DFT results

At the optB86b-vdW level, Ca<sub>4</sub>(SeO<sub>3</sub>)Se<sub>3</sub> (R3m) shows a magnetic moment per atom of 0.00 μ_B/atom.
According to r2SCAN meta-GGA, VIrGe (Pnma) has a theoretical density of 11.72 g/cm³, a cohesive energy of the solid of 5.70 eV atom⁻¹ and a D(E<sub>F</sub>) of 0.09 per eV per atom.
According to r2SCAN meta-GGA, K5IO6 (C2/m) has a volume of 17.2 A^3/atom.
According to AM05, rutile SnO2 (P42/mnm) (+1% uniaxial strain along [001]) has a calculated energy band gap of 0.25 eV. In the lab, unstrained SnO2 (tetragonal, P42/mnm) shows a band gap of 3.6 eV.
According to r2SCAN+rVV10, NaPb<sub>2</sub>SbTe<sub>4</sub> (Cmmm) has a magnetic moment per atom of 0.00 μ_B/atom.
According to r2SCAN+rVV10, uranium nitride bromide (P6<sub>3</sub>/mmc) has a magnetic moment per atom of 0.00 μ_B/atom.
According to PBEsol, quasi-harmonic to first order, AuCu3-type YIn3 (Pm-3m) has an average linear thermal expansion coefficient at room temperature (PBEsol) of 17.7 10⁻⁶/K, a PBEsol mean coefficient of linear thermal expansion (CLTE) between 300 and 1000 K of 18.1 10⁻⁶/K, an average Grüneisen parameter at room temperature (PBEsol) of 1.91 and a (∂P/∂T)_V at room temperature from PBEsol of 3.28 MPa/K. Measurements on YIn3 (Pm-3m) find a linear thermal expansion coefficient of 18.2 10⁻⁶/K (293 K, X-ray diffraction).
At the PBE+D3 level, ordered Na<sub>0.75</sub>Rb<sub>0.25</sub>F (Pm-3m) shows a modulus of rigidity (Hill average) of 19.85 GPa, an isotropic Young's modulus in the Voigt–Reuss–Hill (VRH) scheme of 49.99 GPa, a highest zone-center phonon frequency of the computed cell of 398.1 cm-1 and a relative energy E<sub>rel</sub> (reference: Cmmm ordering) of 68.43 meV per atom.